Calculated properties

U3O8(OH)2 [P-1, #2]
functional: HSE06 hybrid DFT
computed band gap: 4.0 eV

Ba3Si6O9N4 [P3, #143]
functional: HSE06 hybrid DFT
computed band gap: 6.0 eV